DFT results

r2SCAN+U run on Cu3TiO4 (space group P21/c) finished: shear modulus = 40.9 GPa, Young's modulus = 112 GPa, Poisson ratio = 0.37, density = 5.51 g/cm³, hydrostatic bulk modulus = 130 GPa, universal anisotropy index = 2.4
DFT (r2SCAN) run on Y3Mg2RuIr2Zn (space group Amm2) finished: shear modulus = 40.5 GPa, Young's modulus = 107 GPa, Poisson ratio = 0.32, density = 8.06 g/cm³, hydrostatic bulk modulus = 101 GPa, universal anisotropy index = 0.70
r2SCAN+rVV10 run on Ba2MgIn2As4 (space group C2/m) finished: shear modulus = 24.0 GPa, Young's modulus = 61.2 GPa, Poisson ratio = 0.28, density = 5.55 g/cm³, hydrostatic bulk modulus = 45.1 GPa, universal anisotropy index = 0.79
DFT (r2SCAN) run on LiCo5S8 (space group F-43m) finished: shear modulus = 40.2 GPa, Young's modulus = 106 GPa, Poisson ratio = 0.32, density = 4.32 g/cm³, hydrostatic bulk modulus = 97.9 GPa, universal anisotropy index = 0.01
DFT (r2SCAN) run on SmTc2Si2 (space group I4/mmm), no spin finished: shear modulus = 33.2 GPa, Young's modulus = 92.6 GPa
DFT (r2SCAN) run on Co2Ni2Ir5 (space group C2/m) finished: shear modulus = 139 GPa, Young's modulus = 359 GPa, Poisson ratio = 0.29, density = 17.1 g/cm³, hydrostatic bulk modulus = 283 GPa, universal anisotropy index = 0.65
DFT (r2SCAN) run on Pt6GaBi (space group P4/mmm) finished: shear modulus = 41.5 GPa, Young's modulus = 117 GPa, Poisson ratio = 0.40, density = 18.5 g/cm³, hydrostatic bulk modulus = 203 GPa, universal anisotropy index = 0.38
DFT (r2SCAN) run on KGa (space group Pnma) finished: shear modulus = 7.8 GPa, Young's modulus = 20.2 GPa, Poisson ratio = 0.30, density = 2.52 g/cm³, hydrostatic bulk modulus = 15.5 GPa, universal anisotropy index = 8.0